Simulation summary

formula, symmetry, case, functional, wavenumber below which modes carry 50% of the heat in a polycrystal with 100 nm grains [1/cm], wavenumber below which modes carry 90% of the heat in a polycrystal with 100 nm grains [1/cm]
CoGaRhO4, P4122, at 300 K, r2SCAN+U, 93, 196